DFT results

r2SCAN meta-GGA run on orthorhombic InGa3Sn2 (space group Cmmm, No. 65) finished: unscreened intraband plasma energy = 10.16 eV, lowest principal unscreened plasma frequency = 9.98 eV, lowest plasmon frequency = 13.00 eV, −ε′/ε″ (633 nm) = 2.0, solar absorptance αs (opaque) = 10 %, visible transmittance T_vis at a film thickness of 10 nm = 10 %
r2SCAN+rVV10 run on La3P2 (space group P-3m1) finished: unscreened intraband plasma energy = 1.81 eV, lowest principal unscreened plasma frequency = 1.37 eV, lowest plasmon frequency = 11.16 eV, solar absorptance αs (opaque) = 61 %, visible transmittance T_vis at a film thickness of 10 nm = 58 %, hyperbolic bandwidth = 0.00 eV
r2SCAN meta-GGA run on cubic VMn2Ru (space group F-43m, No. 216) finished: unscreened intraband plasma energy = 4.16 eV, lowest plasmon frequency = 14.37 eV, solar absorptance αs (opaque) = 41 %, visible transmittance T_vis at a film thickness of 10 nm = 16 %, interband ε2 averaged over 800–2500 nm = 37
r2SCAN meta-GGA run on tetragonal CaRhGe3 (space group I4mm, No. 107) finished: unscreened intraband plasma energy = 4.37 eV, lowest principal unscreened plasma frequency = 4.08 eV, lowest plasmon frequency = 15.90 eV, −ε′/ε″ (633 nm) = 0.70, solar absorptance αs (opaque) = 38 %, visible transmittance T_vis at a film thickness of 10 nm = 36 %
r2SCAN meta-GGA run on orthorhombic Ca3IrSi3 (space group Cmcm, No. 63) finished: unscreened intraband plasma energy = 2.93 eV, lowest principal unscreened plasma frequency = 1.54 eV, lowest plasmon frequency = 15.03 eV, solar absorptance αs (opaque) = 54 %, visible transmittance T_vis at a film thickness of 10 nm = 31 %, hyperbolic bandwidth = 0.03 eV
r2SCAN meta-GGA run on MgAgCd2 (space group Pmmn) finished: unscreened intraband plasma energy = 7.52 eV, lowest principal unscreened plasma frequency = 7.02 eV, lowest plasmon frequency = 8.50 eV, −ε′/ε″ (633 nm) = 0.65, solar absorptance αs (opaque) = 23 %, visible transmittance T_vis at a film thickness of 10 nm = 13 %
r2SCAN+rVV10 run on tetragonal PuTe2 (space group P4/nmm, No. 129) finished: unscreened intraband plasma energy = 4.14 eV, lowest principal unscreened plasma frequency = 0.47 eV, lowest plasmon frequency = 16.33 eV, solar absorptance αs (opaque) = 53 %, visible transmittance T_vis at a film thickness of 10 nm = 58 %, hyperbolic bandwidth = 0.64 eV
r2SCAN+rVV10 run on monoclinic La4AsPS2 (space group P2/m, No. 10) finished: unscreened intraband plasma energy = 4.17 eV, lowest principal unscreened plasma frequency = 4.02 eV, lowest plasmon frequency = 1.54 eV, extent of the optically clear region above the plasmon energy = 0.49 eV, solar absorptance αs (opaque) = 56 %, visible transmittance T_vis at a film thickness of 10 nm = 70 %